{"formula": "trigonal TiVAt6", "sg": "P-31m", "xc": "HSE", "calculated direct band gap [eV]": 1.32}
{"formula": "orthorhombic Ag2HgSiS4", "sg": "Pmn21", "case": "phosphorus replacing silicon", "xc": "HSE", "ε(1+/0) − Ev [eV]": 1.64, "Ec − ε(1+/0) [eV]": 0.02}
{"formula": "monoclinic FrK2AgAu2Bi2", "sg": "C2/m", "xc": "r2SCAN0", "energy at which optical absorption first reaches 10 per micrometre [eV]": 2.583, "power reflection coefficient at 589 nm [%]": 30.16, "index of refraction n for 589 nm light": 3.436, "absorption index k at 589 nm": 0.024, "index of refraction n for 193 nm light": 1.234, "absorption index k at 193 nm": 1.494}
{"formula": "cubic AgBC4N4", "sg": "P-43m", "xc": "r²SCAN", "electron band mass [mₑ]": 2.56}
{"formula": "orthorhombic KAuSeS", "sg": "Pmc21", "xc": "optB88-vdW", "electron band mass [mₑ]": 0.73}
{"formula": "cubic BaSrZrSnO6", "sg": "F-43m", "xc": "r²SCAN", "Kurtz–Perry effective second-harmonic generation coefficient dKP [pm/V]": 0.06, "max. d_SHG (all polarizations parallel) [pm/V]": 0.09, "refr. index": 2.029, "nonlinear optical Miller delta δM [pm/V]": 0.002}
{"formula": "rhombohedral Y2IrNi3", "sg": "R-3m", "xc": "GGA-PBEsol", "E_f [eV atom⁻¹]": -0.6}
{"formula": "cubic Fr2RbHgF6", "sg": "Fm-3m", "xc": "r²SCAN", "net spin moment [Bohr magnetons per atom]": 0.1}
{"formula": "trigonal AcNiPuO6", "sg": "P312", "xc": "r2SCAN+U", "nearest-neighbour bond length d(Pu–O) [angstrom]": 2.00, "nearest-neighbour bond length d(Ni–O) [angstrom]": 2.07, "nearest-neighbour bond length d(Ac–O) [angstrom]": 2.52}
{"formula": "orthorhombic K3NbS4", "sg": "Pnma", "xc": "r2SCAN and r2SCAN+rVV10", "static dielectric constant ε0": 8}
{"formula": "cubic Cs2KMoF6", "sg": "Fm-3m", "case": "neutral vacancy on the cesium sublattice, 30-atom cell", "xc": "r2SCAN+rVV10", "total spin moment ms of the cell [μB]": 8, "largest single-site spin moment (m_max) [μB]": 1.926}
{"formula": "cubic NbVMoFe", "sg": "F-43m", "xc": "r²SCAN", "optical dielectric constant (real part, 633 nm)": -0.16, "imaginary part of the dielectric constant at a wavelength of 633 nm": 31}
{"formula": "Ti2Ni-type Hf2Rh", "xc": "r²SCAN", "remark": "has imaginary modes; without LO-TO splitting", "highest Γ-point phonon frequency [cm^-1]": 158}
{"formula": "Hf3Mn2Al", "sg": "P4/mmm", "xc": "r²SCAN", "net spin moment [Bohr magnetons per atom]": 0.0}
{"formula": "HfTe", "sg": "P4/nmm", "xc": "r2SCAN+rVV10", "DOS at EF with SOC [per eV per atom]": 0.49}
{"formula": "RuSeS", "sg": "P213", "xc": "r²SCAN", "remark": "signs depend on the cell's orientation", "NLO coefficient d14 [pm/V]": -11.5}
{"formula": "monoclinic Li3PaPu2Te6", "sg": "C2/m", "xc": "r2SCAN+rVV10", "volume magnetization μ0M [T]": 0.39, "spin polarisation P(EF) [%]": 100}
{"formula": "(11-20)-oriented rhombohedral CoPt2Cu2 surface", "sg": "R3m", "case": "6.7 Å film", "xc": "GGA-PBEsol", "⟨dNN⟩ [angstrom]": 2.480, "film thickness measured between the outermost atomic centers [angstrom]": 5.289, "shortest interatomic distance [angstrom]": 2.286}
{"formula": "tetragonal Ir3Zn5", "sg": "I4/mmm", "case": "recoil-free γ-ray resonance absorption by iridium-193", "xc": "r²SCAN", "average isomer shift relative to Ir metal [mm/s]": -1.02}
{"formula": "monoclinic Cs3CeY2Se6", "sg": "C2/m", "xc": "r2SCAN+rVV10", "volume magnetization μ0M [T]": 0.029}
{"formula": "tetragonal Ta4FeGa", "sg": "P4/mcc", "xc": "r²SCAN", "Fe spin moment magnitude (with SOC) [μB]": 1.65}
{"formula": "InOF(101) [Fddd]/Cu2O(110) [Pn-3m] interface", "xc": "r2SCAN+rVV10", "separation work [J m-2]": 0.984, "minimum interfacial distance [angstrom]": 1.84, "interface dipole potential step ΔV [eV]": 0.637}
{"formula": "ZrIrCoAl", "sg": "F-43m", "xc": "HSE12s", "lowest optical-branch frequency at the BZ center (negative for an imaginary mode) [cm^-1]": 162.5}
{"formula": "MgMnTeO6", "sg": "P-31c", "case": "at 300 K", "xc": "r2SCAN+U", "median group velocity vg of the heat carriers in the direction of maximum thermal conductivity [km s⁻¹]": 3.2, "median phonon scattering time for heat-carrying modes in the direction of best heat conduction [ps]": 11}